According to DFT-r2SCAN, V_Si^{×} in Y2SrSi3O10 in P21/m, No. 11 (silicon-rich environment, lattice site 4f at (x, y, z) = (0.3, 0.56, 0.7)) has a net magnetic moment change Δμ of 0.0 μ_B.

At the DFT-r2SCAN level, V_Sr^{×} in GaSr3N3 in P63/m, No. 176 (Sr-rich limit) shows a net magnetic moment change Δμ of 0.0 μ_B.

According to DFT-r2SCAN, V_Ge^{×} in α-quartz GeO2 in P3121, No. 152 (Ge-rich limit) has a net magnetic moment change Δμ of 0.0 μ_B.

According to DFT-r2SCAN, a neutral Si vacancy in Ca5Si2N6 in C2/m (site 4i at 0.35 0 0.93, Si-rich) has a net magnetic moment change Δμ of 0.0 μ_B.

According to r2SCAN+rVV10, a neutral C vacancy in C4H4O2N2 in P-1 (site 2i at 0.25 0.93 0.19, C-rich) has a net magnetic moment change Δμ of 0.0 μ_B.